Calculated properties

[r2SCAN+rVV10] La8P3Te3S (R-3m): ΔE_hull = 56 meV/atom, cohesive energy per atom = 5.47 eV per atom, DOS at E_F = 0.48 per eV per atom, bare electronic specific heat coefficient γ = 16.8 mJ/(mol K²), calculated density = 5.68 g/cm3, ΔH_f (incl. SOC) = -1.803 eV per atom
[r2SCAN] nickel platinum antimonide (NiPtSb) (P21/m): ΔE_hull = 83 meV/atom, cohesive energy per atom = 4.53 eV per atom, DOS at E_F = 0.33 per eV per atom, bare electronic specific heat coefficient γ = 2.37 mJ/(mol K²), calculated density = 13.08 g/cm3, ΔH_f (incl. SOC) = -0.204 eV per atom